DFT results

[rVV10] orthorhombic PdNb2 (Fmmm, #69): unit-cell volume (Z = 4) = 208.7 Å³
[r²SCAN+rVV10] Mg2PCl (I-42d): unit cell volume = 394.2 Å³, number of atoms in the cell = 16
[Tersoff (force field)] BC8 Ge: cell volume V (16 atoms) = 335.7 Å³
[GGA-PBEsol] face-centered cubic Pt: unit cell volume = 60.14 Å³, number of atoms in the cell = 4
[MACE-MPA-0 (machine-learned potential)] tetragonal TaTi2YO8 (I-4m2, #119): unit cell volume = 305.7 Å³, number of formula units Z = 2, volume per atom = 12.74 Å³
[r²SCAN+SOC] hexagonal V4C2PS (P-6m2, #187): cell volume (Z = 1) = 88.92 Å³, volume per atom = 11.11 Å³
[RPBE] ScNi2 (Fd-3m): unit cell volume (24 atoms) = 340.8 Å³
[Tersoff (force field)] orthorhombic Ge2Si (Imma, #74): volume of the conventional unit cell = 260.6 Å³, number of formula units Z = 4